## Mg2BN2Br, slab model of the (010) surface, about 10 Å thick, with Al for the outermost B
WC results
electron affinity: 3.07 eV

## rocksalt thulium bismuthide
r²SCAN+rVV10 results
unscreened plasma frequency: 2.36 eV
Fermi-surface rms average of vF: 7.50 ×10⁵ m/s
ρ0λ product: 67.5 ×10⁻¹⁶ Ω m²

## Sr2ZnO3 (space group Pnma), Zn on Sr's site, site 4c at 0.22 0.25 0.95, in the growth that favours it most
r²SCAN with HSE06 band edges results
formation energy at the VBM for charge state +2: 1.37 eV
formation energy at the VBM for charge state +1: 0.61 eV
formation energy at the VBM for charge state 0: 1.31 eV
formation energy at the VBM for charge state -1: 5.06 eV
formation energy at the VBM for charge state -2: 9.12 eV

## CrSc3Rb3Te8 (space group R-3m)
r²SCAN+rVV10 results
minimum chromium–tellurium bond distance d_min: 2.81 angstrom
minimum scandium–tellurium bond distance d_min: 2.92 angstrom
minimum rubidium–tellurium bond distance d_min: 3.58 angstrom

## D1a WNi4
r²SCAN+rVV10 results
E_form: -0.07 eV/atom

## Hg4CaF10 (space group I4/m)
DFT-r2SCAN results
energy offset between the first and second valence bands: 0.00 eV

## MoV3O6 (space group R32)
DFT-HSE06 results
theoretical Eg (direct): 0.80 eV

## Rb3HgPd2F9 (space group P-3m1)
DFT-r2SCAN results
E_form: -2.14 eV/atom

## P-31m Ta2N (10-10) deposited on P63mc ZnO (10-10)
r²SCAN+rVV10 results
remark: this method failed a lab check: work of separation
work per unit area to separate the interface into two free surfaces: 2.76 J/m^2

## Sr3ZnNb2O9 (strontium zinc niobate) (space group P-3m1)
DFT-r2SCAN results
bulk modulus: 157 GPa

## TaTiC2 (space group R-3m), (10-14) surface plane
DFT-r2SCAN results
work function φ: 3.75 eV

## TiCs3Br6 (space group C2/c)
r²SCAN+U+rVV10 results
EFG Vzz (Ti): 8.59 ×10²¹ V/m²
EFG asymmetry parameter η at the Ti site: 0.06
magnitude of the Ti quadrupole coupling constant: 51.3 MHz
highest NQR transition frequency for Ti: 11.0 MHz